## Tl3AgS2 (C2/m)
r2SCAN+rVV10 results
barycentre of the filled part of the S 3p band referenced to the valence band edge Ev: -2.44 eV

## NdDy2In3Se6 (C2/m)
r2SCAN+rVV10 shifted to the HSE06 gap results
refractive index for 589 nm light polarised parallel to the b-axis: 3.30
n (E ∥ a, λ = 589 nm): 3.30
refractive index at 589 nm normal to the ab plane: 3.69

## TaY₃O₇ (C222₁), Ta-site W
HSE results
(0/+) donor level above the valence band: 3.20 eV
(0/+) donor level below the conduction band: 1.94 eV
(3-/2-) triple acceptor level above the valence band: 4.24 eV
(3-/2-) triple acceptor level below the conduction band: 0.90 eV

## Y3N2 (R-3m), neutral N vacancy, N-rich
r²SCAN results
E_form: 4.42 eV

## Ti4Ta2Ge5 (Ibam)
r²SCAN results
optical absorption per unit volume of a small spherical particle in water between 400 and 700 nm: 13 μm²/μm³
optical absorption per unit volume of a small spherical particle in water between 700 and 1350 nm: 4.9 μm²/μm³

## GaCdSbSe (R3m)
r2SCAN+rVV10 and r2SCAN results
elastic stiffness constant C11: 92.3 GPa
elastic stiffness constant C12: 36.0 GPa
elastic stiffness constant C13: 32.3 GPa
elastic stiffness constant C33: 105 GPa
elastic stiffness constant C44: 19.9 GPa
elastic stiffness constant C14: -7.7 GPa

## NbTaCaBaO₆ (F-43m), uniaxial strain ∥ [001]: +1%
PBEsol+DMFT results
largest local d moment surviving at long times in the paramagnet: 0.324 μ_B
instantaneous d-shell moment (maximum over sites): 1.568 μ_B
ratio of the quasiparticle effective mass to the band mass: 1.253

## hcp Er (0001) on hexagonal AlN (0001)B, fit 2
r2SCAN+rVV10 results
remark: this method failed a lab check: work of separation
ideal work of separation: 3.47 J/m²

## Ag2In2GeO6 (C2/m)
r²SCAN results
me*: 0.40 m_0

## NiVSi₃ (P2/m)
MACE-MPA-0 (machine-learned potential) results
Voigt–Reuss–Hill shear modulus: 46.56 GPa
aggregate Young's modulus Y (VRH): 122.6 GPa
Poisson's ratio from the Hill-averaged bulk and shear moduli: 0.317
polycrystalline longitudinal sound velocity: 6.154 km/s
S-wave velocity of the polycrystalline material: 3.186 km/s
elastic Debye temperature θD: 440.1 K

## CoTi2S4 (C2/m), (001) surface, ending in S over Ti
r²SCAN results
surface energy γ: 0.44 J/m²

## AlLiCa (P-62m)
DFT-LDA results
formation energy from the elements: -0.08 eV atom⁻¹

## ZnIr₅Mg₂B₂ (P4/mbm)
r²SCAN results
principal EFG component Vzz at the Mg site: -0.45 ×10²¹ V/m²
modulus of the magnesium nuclear quadrupole coupling e²Qq/h: 2.19 MHz
maximum magnesium nuclear quadrupole resonance (NQR) frequency: 0.651 MHz
principal EFG component Vzz at the Zn site: 1.28 ×10²¹ V/m²
Zn-site field-gradient asymmetry parameter: 0.00

## ScPtSn (P63mc), (10-10) surface, 7.8 Å film
MGGAC results
WF: 4.84 eV

## C₂₂H₁₈F₄I₂N₂S₂ (P-1)
r2SCAN+rVV10 results
effective mass of holes at an angle of 10° to [10−1]: 2.0 m_0
effective mass of holes at an angle of 19° to [101]: 3.4 m_0
mh* (2° from b*): 31 m_0

## RuAgCsCl₆ (C2)
r2SCAN+rVV10 results
electron effective mass me* at 20° to [101]: 10 m_0
electron effective mass me* at 15° to [10−1]: 34 m_0

## Ir₄FeY₂Ge₃ (P-4m2)
r²SCAN results
remark: metallic, and in good metals electrons carry most of the heat
Pugh ratio (K/G): 3.19
longitudinal sound velocity: 4.63 km/s
transverse acoustic velocity: 2.17 km/s
average speed of sound: 2.45 km/s
Debye characteristic temperature: 281 K
amorphous limit of the lattice thermal conductivity: 0.74 W/(m K)

## glassy Ge₂₅Si₆Te₄₁Se₂₈ (at.%)
r2SCAN+rVV10 results
remark: a learned potential made the glass
ion-clamped dielectric constant: 10.6
static dielectric constant: 16.0

## CoVCrSi (F-43m)
PBEsol+DMFT results
largest local d moment surviving at long times in the paramagnet: 0.097 μ_B
instantaneous d-shell moment (maximum over sites): 1.791 μ_B
ratio of the quasiparticle effective mass to the band mass: 1.236

## BaCa5Te6 (C2/m), self-trapped hole
r2SCAN+rVV10 results
remark: no self-trapped carrier was found
polaron binding energy: 0.00 eV

## BeB₂S₄ (I-4)
HSE results
calculated band-gap energy: 3.27 eV

## Cmcm BaPd(010) on P42/nmc ZrO2(001)
r2SCAN+rVV10 results
minimum interfacial distance: 2.56 angstrom
interfacial dipole energy: -1.67 eV

## NbI3 (C2/m)
r2SCAN+rVV10 results
Nb 4d electron count per atom (filled states): 4.0
barycentre of the filled part of the Nb 4d band referenced to the valence band edge Ev: -2.67 eV
I 5p electron count per atom (filled states): 5.2
barycentre of the filled part of the I 5p band referenced to the valence band edge Ev: -3.17 eV

## SnHgS2 (P-3m1)
r²SCAN results
lattice parameter a: 3.657 angstrom
lattice parameter c: 9.225 angstrom
mass per unit volume: 5.958 g/cc
mean nearest-neighbour (NN) spacing: 2.845 angstrom
avg. distance from Hg to its 12 NNs: 3.721 angstrom